First-principles data

- tetragonal In2CuIr2CoTi2 (space group P-4m2): r²SCAN largest spin moment within a sphere 1.66 μB
- TiO2 (110) (P42/mnm)/MoSe2 (0001) (P63/mmc): r²SCAN+rVV10 work of separation 0.315 J/m², shortest distance across 3.10 Å, interface dipole 0.264 eV